- (001)-oriented CoPrB surface in P4/nmm: RPBE E_ads(N) from RPBE -1.76 eV